With HSE06 with spin–orbit coupling, we obtain for the interface of In0.125Al0.5625Ga0.3125N with Ga0.875In0.125N, pseudomorphic on GaN(10−10) (remark: this method failed a lab check: barrier for holes) a valence-band offset (In0.125Al0.5625Ga0.3125N minus Ga0.875In0.125N) of -0.464 eV.
Calculations on the interface of β-Ga1.25Al0.75O3 with β-Ga1.75Al0.25O3, pseudomorphic on β-Ga2O3(001) with a dielectric-dependent hybrid with spin–orbit coupling (remark: this method failed a lab check: barrier for holes) yield a valence-band offset (β-Ga1.25Al0.75O3 minus β-Ga1.75Al0.25O3) of -0.0446 eV.
Calculations on the interface of β-Ga2O3 with β-AlGaO3, pseudomorphic on β-Al0.5Ga1.5O3(010) with a dielectric-dependent hybrid with spin–orbit coupling (remark: this method failed a lab check: barrier for holes) yield a valence-band offset (β-Ga2O3 minus β-AlGaO3) of 0.000 eV.